{"compound": "BaAu2Si", "space_group": "Pmmn", "method": "SevenNet-l3i5 (machine-learned potential)", "volume of the unit cell (8 atoms) [Å³]": 207.0, "volume per atom [Å³]": 25.88}
{"compound": "ZnTa2N4", "space_group": "P41212", "method": "DFT (r2SCAN)", "unit cell volume [Å³]": 333.8, "number of formula units Z": 4}
{"compound": "CsCl-type RuGa", "method": "DFT-PBE", "conventional cell volume (2 atoms) [Å³]": 27.79, "volume per atom [Å³]": 13.89}
{"compound": "Ag3In2BiO6", "space_group": "C2/m", "method": "DFT-PBE", "unit cell volume (Z = 2) [Å³]": 403.1, "volume per atom [Å³]": 16.79}
{"compound": "MgZn2O3", "space_group": "Imm2", "method": "MACE-MPA-0 (machine-learned potential)", "volume of the conventional unit cell (12 atoms) [Å³]": 147.8}
{"compound": "Ba5In", "space_group": "P4/mmm", "method": "optPBE-vdW", "unit cell volume (6 atoms) [Å³]": 325.4}
{"compound": "B2Al2P3Sb", "space_group": "Cm", "method": "GAM", "unit cell volume (16 atoms) [Å³]": 278.9}
{"compound": "MnGe", "space_group": "P213", "method": "DFT (r2SCAN)", "unit cell volume [Å³]": 110.6, "number of formula units Z": 4}
{"compound": "GaLuO3", "space_group": "R32", "method": "MACE-MPA-0+D3(BJ) (machine-learned potential)", "unit-cell volume (hexagonal axes) [Å³]": 348.4, "number of formula units Z": 6}
{"compound": "VMnAl2", "space_group": "Imm2", "method": "hybrid DFT (HSE06)", "cell volume (Z = 2) [Å³]": 99.86}
{"compound": "Sr2GaTaO6", "space_group": "I4/m", "method": "DFT (r2SCAN)", "unit cell volume [Å³]": 245.2, "number of atoms in the cell": 20}
{"compound": "Rb2Na2InTi4SbTe8", "space_group": "Cm", "method": "DFT (r2SCAN)", "unit cell volume (Z = 2) [Å³]": 1106}
{"compound": "LiZnP", "space_group": "Cmc21", "method": "r2SCAN+D3(BJ)-ATM", "unit cell volume [Å³]": 176.6, "number of atoms in the cell": 12, "volume per atom [Å³]": 14.71}
{"compound": "InAs2AlN4", "space_group": "P3m1", "method": "DFT-PBE", "cell volume V (8 atoms) [Å³]": 112.6, "volume per atom [Å³]": 14.07}
{"compound": "C11H15Cl2N2O3Re", "space_group": "P2_1", "method": "r2SCAN+rVV10", "unit-cell volume [Å³]": 703.1, "number of formula units Z": 2}
{"compound": "rhombohedral Bi", "space_group": "R-3m", "method": "r2SCAN+D4", "conventional cell volume (hexagonal axes) [Å³]": 215.6, "number of atoms in the cell": 6}